Simulation summary

Formula; Space group; Case; Method; Remark; Charge-state transition level (0/-1) referenced to the VBM [eV]; Charge-state transition level (0/-1) under the CBM [eV]; Charge-state transition level (-1/-2) referenced to the VBM [eV]; Charge-state transition level (-1/-2) under the CBM [eV]
HoLi₃Sb₂; P-3m1; lithium antisite on the holmium site; HSE; "further charges may be stable; 4f levels left out"; 0.00; 0.14; 0.02; 0.12